Sr<sub>2</sub>NiO<sub>3</sub>F (space group P4/nmm, tetragonal) | PBEsol+DMFT | γ 46.298 mJ/(mol K²)
WMnB<sub>2</sub> (space group Amm2, orthorhombic) | r2SCAN meta-GGA | convex hull distance ΔE<sub>hull</sub> 0.0 meV per atom | atomisation energy per atom 6.33 eV per atom | N(E<sub>F</sub>) 0.20 per eV per atom | unrenormalised electronic heat capacity coefficient 1.92 mJ/(mol K²) | calculated density 11.3 g/cm^3 | ΔH<sub>f</sub> (incl. SOC) -0.425 eV per atom